First-principles data

Crystal  Space group  Theory  Result
Ca3Sc2S5  No. 166  r2SCAN meta-GGA  volume of the unit cell (hexagonal axes) 615.0 Å³; number of atoms in the cell 30
Cs2MgSnTe4  No. 15  r²SCAN+rVV10  unit cell volume 2726 Å³; number of formula units Z 8
TiCu6Al5  No. 65  r2SCAN meta-GGA  cell volume (24 atoms) 316.1 Å³
BaAl2Te2Se2  Cccm  r²SCAN+rVV10  cell volume V 900.2 Å³; number of atoms in the cell 28